Calculated properties

Task: estimate the DFT (r2SCAN) result for Ca₂Co₃Zn₁₄ in R-3m, rhombohedral.
Answer: unit-cell volume (hexagonal axes) 860.1 Å³, number of atoms in the cell 57 and volume per atom 15.09 Å³

Q: What does r2SCAN+rVV10 give for CaGe2S5 in Fd-3m?
A: The unit-cell volume (Z = 16) is 3021 Å³.

Q: What does DFT (r2SCAN) give for Ca2YMg2 in Cmmm?
A: The unit-cell volume (10 atoms) is 328.1 Å³.

Q: What does DFT (r2SCAN) give for K2AgF5 in P4/mmm?
A: The unit-cell volume (8 atoms) is 142.4 Å³.